Computed values

1. trigonal Hg$_{5}$BeS$_{3}$Se$_{3}$ (P3m1): PET-MAD-S 1.6 (machine-learned potential) volume of the unit cell (12 atoms) 309.0 Å³
2. PtN2O2 (R-3m): rev-vdW-DF2 unit cell volume (hexagonal axes) 205.8 Å³, number of atoms in the cell 15, volume per atom 13.72 Å³
3. wurtzite-derived beryllium silicon nitride: rVV10 conventional cell volume (16 atoms) 137.1 Å³
4. Sc5Ir3 (P4/ncc): r2SCAN conventional cell volume (32 atoms) 617.9 Å³
5. cubic TiV (Pm-3m): r2SCAN (remark: not the ground state; doubtful) conventional cell volume (2 atoms) 30.30 Å³
6. cubic Hf$_{6}$WSi (Pm-3): HSE06 cell volume V 162.5 Å³, number of formula units Z 1
7. monoclinic AuPO$_{3}$ (C2/c): r²SCAN+rVV10 volume of the conventional unit cell 604.8 Å³, number of atoms in the cell 40
8. cubic tellurium (Pm-3m): PET-OMat-S (machine-learned potential) volume of the unit cell (1 atom) 32.86 Å³
9. triclinic LiAgZnSiSe$_{3}$Te (P1): r²SCAN+SOC cell volume V 197.4 Å³, number of formula units Z 1
10. Ba(H2S)(SH)2 (Pmc21): r²SCAN+rVV10 volume of the conventional unit cell 301.3 Å³, number of atoms in the cell 16, volume per atom 18.83 Å³
11. trigonal HfMn$_{3}$Ga$_{8}$ (P3m1): PBEsol cell volume (12 atoms) 188.1 Å³
12. orthorhombic AuIn$_{2}$Sb$_{2}$ (Aea2): MACE-MPA-0 (machine-learned potential) cell volume (Z = 4) 524.2 Å³
13. orthorhombic HfTa$_{2}$C$_{3}$ (Cmcm): PET-OMat-S (machine-learned potential) conventional cell volume 278.4 Å³, number of atoms in the cell 24
14. tetragonal BaLa$_{5}$S$_{8}$ (I-4): r2SCAN unit cell volume (Z = 2) 694.8 Å³
15. orthorhombic Ge$_{2}$SeTe (Pmc2$_{1}$): r²SCAN+rVV10 cell volume V (8 atoms) 209.2 Å³
16. hexagonal Hf$_{6}$CdBi$_{2}$ (P-62m): r2SCAN unit cell volume 203.8 Å³, number of formula units Z 1